First-principles data

compound	symmetry	theory	incompressibility K [GPa]
BiPdSbO6	P-31c	r2SCAN	145